tetragonal MoO6Ta2(001) slab in #136, film thickness 4.3 Å | PET-MAD-S 1.6 (machine-learned potential) | specific surface energy: 2.4 J/m²
orthorhombic C2Fe2La in #70 | r2SCAN | ⟨q_Bader⟩(La): 1.48 e | ⟨q_Bader⟩(Fe): 0.56 e | ⟨q_Bader⟩(C): -1.30 e
PdPtSi2 in Pmc21 | PBEsol | intrinsic resistivity at 300 K: 20 uOhm cm
monoclinic AgCu7 in #12 | r2SCAN | unscreened intraband plasma energy: 8.71 eV | −ε_1/ε_2 at 633 nm: 1.4 | solar absorptance of an opaque sample: 19 % | daylight transmittance of a 10 nm film: 41 % | width of the photon-energy range with hyperbolic dispersion: 0.00 eV | mean ε2 over 800–2500 nm (interband only, no Drude term): 2.2
half-Heusler IrSnTa | PET-OMat-S (machine-learned potential) | mean atomic volume: 20 A^3/atom
cubic Cu4MgTi in #216 | r2SCAN | mean atomic volume: 14 A^3/atom
trigonal S6Sn2Zr in #162, S-site I, 1 out of 18 | MACE-MPA-0+D3(BJ) (machine-learned potential) | substitution energy: -0.2 eV
orthorhombic F4MgNa2 in #55 | r2SCAN | energy above hull (E_hull): 12 meV atom⁻¹ | crystal binding energy relative to isolated atoms: 4.39 eV per atom | D_calc: 2.97 g cm⁻³
α-quartz silica in #154, defect pair of Si-site Mg and Si-site Zr | HSE06 (remark: Mg_Si–Zr_Si(0) has rearranged away from the named sites; the host may rearrange around Mg_Si–Zr_Si(0); the host may rearrange around Mg_Si(+1); a lower state of Mg_Si(+1) may be missing) | binding energy E_b (positive if bound) for p-type limit, E_F = E_v: 0.89 eV
trigonal Ga5InP2Sb4 in #156, (0001) in-plane biaxial strain of +1.5% | PET-MAD-S 1.6+D3(BJ) (machine-learned potential) | mean atomic volume: 27 A^3/atom
triclinic AgCuO10S4 in #2 | HISS | calculated lowest direct band-gap energy E_dir: 0.355 eV
orthorhombic As3Cs2Mg2P3Zn6 in #42, Fmm2 configuration, 47% heteroatomic pairs | HSE06 | heat of formation: -0.5 eV per atom